r²SCAN predicts that HoCo3B2 (space group P6/mmm) has a resistivity at 300 K of a square wire 8 nm wide in r2SCAN of 9.2 μΩ cm.